Within DFT-PBEsol, Al$_{4}$CoAs$_{4}$Se (space group R3m) is found to have a unit cell volume (hexagonal axes) of 654.5 Å³, a number of atoms in the cell of 30 and a volume per atom of 21.82 Å³.
BaPt2Cu2 (space group I4/mmm) was studied in DFT-r2SCAN, where its unit cell volume equals 198.2 Å³, its number of atoms in the cell equals 10 and its volume per atom equals 19.82 Å³.
Within DFT-HSE06, MgHfNi intermetallic (space group P-62m) is found to have a unit cell volume (Z = 3) of 152.2 Å³ and a volume per atom of 16.91 Å³.
Within DFT (LDA), CoGeN$_{2}$ (space group P6$_{3}$/mmc) is found to have a unit cell volume (8 atoms) of 79.11 Å³.
the gold chromium sulfide AuCrS2 (space group P-3m1, #164) was studied in DFT-PBE, where its unit cell volume (4 atoms) equals 69.34 Å³.
AuCuAl4 (space group I422) was studied in PET-OMAD-S (machine-learned potential), where its unit cell volume (12 atoms) equals 190.2 Å³.
La$_{3}$MgO (lanthanum magnesium oxide) (space group Pm-3m) was studied in r2SCAN+rVV10, where its unit cell volume (5 atoms) equals 133.1 Å³.
Within rVV10, C$_{20}$H$_{14}$MnS$_{10}$ (space group P-1) is found to have a unit cell volume of 591.2 Å³, a number of formula units Z of 1 and a volume per atom of 13.14 Å³.
Within r2SCAN+rVV10, La2NiSnS6 (space group P21/m) is found to have a unit cell volume (Z = 2) of 414.6 Å³.
Within DFT-PBEsol, Sr2Mo3WS12 (space group C2) is found to have a unit cell volume of 822.3 Å³ and a number of formula units Z of 2.
Within DFT-PBE, Hf$_{3}$TaW$_{2}$N$_{6}$ (hafnium tantalum tungsten nitride) (space group P-6) is found to have a unit cell volume (12 atoms) of 140.9 Å³ and a volume per atom of 11.74 Å³.
Within PET-OMAD-S (machine-learned potential), ordered In$_{0.5}$Ga$_{0.25}$Al$_{0.25}$N (space group Aem2) is found to have a unit cell volume of 416.7 Å³ and a number of atoms in the cell of 32.
Within DFT-r2SCAN, Ta$_{4}$CoIr$_{3}$Ge$_{4}$ (tantalum cobalt iridium germanide) (space group R3m) is found to have a unit cell volume (hexagonal axes, Z = 3) of 650.5 Å³.
HfTiGe (hafnium titanium germanide) (space group P4/nmm) was studied in PET-OMAD-S (machine-learned potential), where its unit cell volume equals 103.5 Å³ and its number of formula units Z equals 2.
Within DFT-HSE06, LuCaON (space group P4/mmm) is found to have a unit cell volume (4 atoms) of 54.52 Å³.
Within DFT-PBEsol, zinc-blende beryllium sulphide is found to have a unit cell volume (8 atoms) of 113.5 Å³ and a volume per atom of 14.18 Å³.
Within DFT-PBE, AgBa$_{2}$BSe$_{4}$ (space group I-42m) is found to have a unit cell volume of 421.4 Å³, a number of atoms in the cell of 16 and a volume per atom of 26.34 Å³.
CsCl-type MgLi was studied in DFT-PBE, where its unit cell volume (Z = 1) equals 40.40 Å³ and its volume per atom equals 20.20 Å³.
Within DFT-r2SCAN, BaGa$_{2}$O$_{4}$ (barium gallate) (space group P2$_{1}$) is found to have a unit cell volume (Z = 4) of 443.5 Å³ and a volume per atom of 15.84 Å³.
Within DFT-PBE, FeCoPdNi (space group Pmmm) is found to have a unit cell volume of 49.42 Å³ and a number of atoms in the cell of 4.
Within HSE06+D3, WCsOF$_{5}$ (space group P1) is found to have a unit cell volume of 145.0 Å³ and a number of formula units Z of 1.
Within DFT-r2SCAN, Pd$_{3}$InSi$_{4}$ (palladium indium silicide) (space group P-62m) is found to have a unit cell volume (80 atoms) of 1388 Å³ and a volume per atom of 17.35 Å³.
Within rev-vdW-DF2, NaCl-type gallium(III) nitride is found to have a unit cell volume of 78.23 Å³ and a number of formula units Z of 4.
Within SG4, WIrNiSi$_{3}$ (tungsten iridium nickel silicide) (space group Pmm2) is found to have a unit cell volume of 89.75 Å³ and a number of atoms in the cell of 6.